First-principles data

Calculations on La$_{2}$H$_{4}$S in R-3m, #166 with r²SCAN yield a La RMS displacement per axis at 298 K of 0.072 Å, a H RMS displacement per axis at 298 K of 0.159 Å and a S RMS displacement per axis at 298 K of 0.086 Å.

With r²SCAN, we obtain for BaPd$_{4}$Sb$_{3}$ in Cmcm, #63 a ΔH$_{f}$ of -0.66 eV per atom.

Calculations on ScI$_{2}$Cl in C2/m, #12 with r2SCAN+rVV10 yield a m$_{e}$*[010] of 2.5 m0, an electron effective mass in a direction tilted 15 degrees from the a axis of 3.3 m0 and a m$_{e}$* at 15° from the ab-plane normal of 6.7 m0.

With HSE, we obtain for a (110) slab of AgMg$_{2}$AlTe$_{4}$ in I-42m, #121 (terminated by AgAlTe$_{2}$ over Te, from the bulk band edges) a valence band maximum below the vacuum level of 6.05 eV.

With r²SCAN, we obtain for amorphous Se-Te-Ge-As (28 at.% Te, 22 at.% Ge and 19 at.% As, balance Se) (remark: a learned potential made the glass) a static relative permittivity ε$_{r}$ of 13.698.

Calculations on CeNi5B2 in Immm with r²SCAN yield a Ce-5d N(E$_{F}$) per eV per Ce atom of 0.52, a Ce-4f N(E$_{F}$) per eV per Ce atom of 1.23, a Ni-3d N(E$_{F}$) per eV per Ni atom of 0.34 and a B-2p N(E$_{F}$) per eV per B atom of 0.27.

With r²SCAN, we obtain for Ti$_{2}$Pd$_{2}$InGa in P-6m2, #187 a magnitude of e²qQ/h at the In site of 270 MHz, a highest nuclear quadrupole resonance frequency of indium of 44.9 MHz, an electric field gradient (EFG) V$_{zz}$ at gallium nuclei of 7.87 ×10²¹ V/m², a quadrupole asymmetry parameter for gallium of 0.04, a magnitude of e²qQ/h at the Ga site of 32.5 MHz and a highest nuclear quadrupole resonance frequency of gallium of 16.3 MHz.

Calculations on a (001) slab of Sc$_{2}$NiGeSi in C2/m, #12 (terminated by Sc over Ge) with r²SCAN yield an azimuthally averaged tensile surface stress of 2.2 N/m.